DFT results

vdW-DF-cx predicts that Sr$_{2}$SiO$_{4}$(010) [Fddd] (film thickness 7.6 Å) has a calculated min. direct gap of 2.164 eV. r2SCAN meta-GGA predicts that Y$_{6}$C$_{2}$NSe$_{3}$ [C2/m] has an elastic stiffness constant C$_{11}$ of 202 GPa, an elastic stiffness constant C$_{12}$ of 61.3 GPa, an elastic stiffness constant C$_{13}$ of 59.6 GPa, an elastic stiffness constant C$_{22}$ of 202 GPa, an elastic stiffness constant C$_{23}$ of 60.0 GPa and an elastic stiffness constant C$_{33}$ of 203 GPa. r²SCAN with spin-orbit coupling predicts that Hg$_{2}$GeSe$_{4}$ [I$\bar{4}$] has a split-off energy Δ$_{0}$ at the VBM in r²SCAN of 0.305 eV, a valence-band-edge spin splitting calculated with r²SCAN of 0.000 meV, a coefficient of the k-linear term in the valence-band-edge spin splitting calculated with r2SCAN of 0.07 eV Å, a proportion of Rashba-type spin texture at the VB edge calculated with r²SCAN of 0.00 % and a CB-edge spin splitting Δ$_{c}$ from r2SCAN of 0.000 meV. TASK predicts that Pb$_{5}$CdSe$_{3}$Te$_{3}$ [P3m1] has a harmonic average of the effective mass of holes over crystal directions of 0.223 m₀. r2SCAN meta-GGA gives GdMo$_{4}$C$_{4}$ [I4/m] a Drude plasma frequency of 3.36 eV, a √⟨v_F²⟩ of 3.28 ×10⁵ m/s, a bulk resistivity × electron mean free path of 15.4 ×10⁻¹⁶ Ω m², a minimum unscreened plasma frequency of 2.98 eV, a largest principal plasma frequency of 4.02 eV and a figure of merit ρλ along the optimal transport axis of 11.4 ×10⁻¹⁶ Ω m². r2SCAN meta-GGA predicts that Sc$_{2}$Cr$_{2}$C$_{3}$ [C2/m] has an elastic stiffness constant C$_{11}$ of 297 GPa, an elastic stiffness constant C$_{12}$ of 93.3 GPa, an elastic stiffness constant C$_{13}$ of 109 GPa, an elastic stiffness constant C$_{22}$ of 315 GPa, an elastic stiffness constant C$_{23}$ of 104 GPa and an elastic stiffness constant C$_{33}$ of 322 GPa. r2SCAN meta-GGA gives Mn$_{2}$AlO$_{6}$ [Cmmm] a maximum local magnetic moment of 2.36 μB, a net magnetization of 0.29 T, a modulus of the electron spin polarization P(E$_{F}$) of 95 % and a ferromagnetic stabilization energy relative to the lowest competing magnetic order of -26 meV per magnetic atom. HSE06 hybrid DFT gives samarium replacing tellurium (Sm$_\text{Te}$) in Zn$_{2}$Te$_{3}$O$_{8}$ [C2/c] (crystallographic site 8f, atomic coordinates (0.14, 0.2, 0.05)) (remark: further charges may be stable; 4f levels left out) a (+/-) charge transition level above the VBM of 1.34 eV and a (+/-) charge transition level below the CBM of 3.41 eV. r2SCAN meta-GGA predicts that Sc$_{4}$Co [I4$_{1}$/amd] (remark: metallic, and in good metals electrons carry most of the heat) has a ratio of bulk to shear moduli (K/G) of 2.41, a P-wave velocity V$_{P}$ of 5.27 km/s, a transverse wave speed c$_{T}$ of 2.72 km/s, an average sound velocity of 3.05 km/s, a Debye temperature θ$_{D}$ of 323 K and a κ$_{min}$ of 0.76 W/m·K. r2SCAN meta-GGA gives LaPdCrO$_{6}$ [P$\bar{3}$1c] an enthalpy of formation of -1.94 eV/atom. r²SCAN+rVV10 gives ZnAu2GeTe4 [I-42m] a real part of the relative permittivity at 633 nm of 10 and an optical dielectric constant (imaginary part, 633 nm) of 5.0. r2SCAN meta-GGA predicts that Hf4C2BiSb [P-6m2] has a modulus of rigidity of 64.3 GPa, an E of 168 GPa, a Poisson's ratio (μ) of 0.31, a ρ of 12.5 g/cm^3, an inverse volume compressibility of 144 GPa and an A^U of 0.78. r2SCAN meta-GGA gives rock-salt LaO(311) a γ$_{surf}$ of 1.04 J/m^2. r²SCAN with HSE06 band edges predicts that a native oxygen interstitial (O$_\text{i}$) in cubic Y$_{2}$O$_{3}$ [Ia$\bar{3}$] (in the growth regime where the defect forms most readily) has a formation energy ΔE$_{f}$ with the Fermi level at the center of the bandgap of 0.27 eV. r2SCAN meta-GGA predicts that Hf$_{5}$CuSn$_{3}$(10$\bar{1}$0) [P6$_{3}$/mcm] has a γ$_{surf}$ of 1.47 J/m^2. r²SCAN+rVV10 and r²SCAN predicts that Ag2InGaSe4 [I-4] has an average electronic contribution to the dielectric constant of 8.01. r2SCAN meta-GGA predicts that ZnSO$_{3}$ [Pnma] has an a-axis lattice thermal conductivity at 300 K (r2SCAN, phonon BTE) of 1.74 W/m·K, a component of the lattice thermal conductivity tensor along b at 300 K (DFT-r2SCAN, BTE) of 1.95 W/m·K, a lattice thermal conductivity κ$_{L}$ in the c direction at 300 K from the phonon BTE with the r2SCAN functional of 1.64 W/m·K, a mean free path above which phonons carry half of the heat at 300 K (Boltzmann transport, r²SCAN) of 6.9 nm, a mean κ$_{lat}$ at 300 K with no phonon–isotope scattering (r2SCAN phonon BTE) of 1.79 W/m·K and a 4-phonon to total scattering rate ratio for heat-carrying modes (phonon BTE, r2SCAN, 300 K) of 13.9 %. r²SCAN+rVV10 gives 3R-WS$_{2}$ [R3m] (absolute temperature 300 K) a median group velocity of heat-carrying phonons along the direction of highest thermal conductivity of 2.5 km/s and a median τ$_{ph}$ (heat carriers, highest-κ direction) of 66 ps. r2SCAN meta-GGA gives Sc$_{2}$NiCu [Fm$\bar{3}$m] a mean atomic volume of 16.2 Å³ per atom. r2SCAN meta-GGA gives AgAu$_{12}$Zn$_{3}$ [P4/mmm] a calculated energy gap of 0.00 eV. r2SCAN meta-GGA gives Ti$_{5}$Nb$_{5}$Sn$_{6}$ [Amm2] a calculated band-gap energy (incl. SOC) of 0.00 eV. r²SCAN+rVV10 predicts that MgHBr [Pbca] has a mean atomic volume of 18.6 Å³ per atom. r²SCAN with HSE06 band edges predicts that a native tin interstitial (Sn$_\text{i}$) in pyrochlore Lu$_{2}$Sn$_{2}$O$_{7}$ (remark: further charges may be stable) has a number of singly occupied orbitals in the +4 charge state of 0.00, a number of singly occupied orbitals in the +2 charge state of 0.00, a number of singly occupied orbitals in the +1 charge state of 1 and a number of singly occupied orbitals in the 0 charge state of 0.00. DFT-LDA predicts that Os [P63/mmc] has an incompressibility of 451 GPa. Experimentally, it has a bulk modulus of 395 GPa (hcp). r²SCAN+rVV10 predicts that SrCaAgBi [F-43m] has a formation energy relative to the convex hull of 102 meV/atom, a cohesive energy of the solid of 3.16 eV/atom, a ρ of 6.25 g/cm^3 and a formation energy per atom including spin-orbit coupling of -0.676 eV/atom. r2SCAN meta-GGA predicts that Sr$_{2}$IrInC [P4/mmm] has a Drude plasma frequency of 4.20 eV, a √⟨v_F²⟩ of 6.37 ×10⁵ m/s, a bulk resistivity × electron mean free path of 19.0 ×10⁻¹⁶ Ω m², a minimum unscreened plasma frequency of 4.16 eV, a largest principal plasma frequency of 4.28 eV and a figure of merit ρλ along the optimal transport axis of 18.0 ×10⁻¹⁶ Ω m². r²SCAN+rVV10 gives Y$_{8}$GaTe$_{4}$S$_{3}$ [R$\bar{3}$m] a real part of the relative permittivity at 633 nm of -0.66 and an optical dielectric constant (imaginary part, 633 nm) of 8.5. r²SCAN+rVV10 with HSE06 band edges gives the BaF$_{2}$(110)/KN$_{3}$(001) heterojunction a VBO (BaF$_{2}$ relative to KN$_{3}$) of -1.38 eV and a CBO (BaF$_{2}$ relative to KN$_{3}$) of 1.93 eV. r2SCAN meta-GGA gives calcium in titanium at 500 K a GB segregation free energy of -0.333 eV, a solute segregation energy at the strongest trapping site of -0.435 eV and a solute-induced volume change ΔV per solute atom of 11.233 Å3. r2SCAN meta-GGA predicts that Sr$_{2}$Ca$_{2}$In$_{2}$N [I4$_{1}$/amd] has a lightness in the CIE L*a*b* color space of 76, a colour parameter a* of 1, a b* value of 5 and a colour coordinate C* (CIELAB) of 5. r²SCAN+rVV10 gives Sr2IrN [P4/mmm] a total DOS at the Fermi energy calculated with SOC of 0.53 per eV per atom. HSE06 hybrid DFT gives a random alloy of ZrGe0.9Si0.1O4 [I41/a] a calculated band-gap energy (incl. SOC) of 5.80 eV, a calculated direct band gap of 6.02 eV and a calculated band gap bowing parameter of 0.14 eV.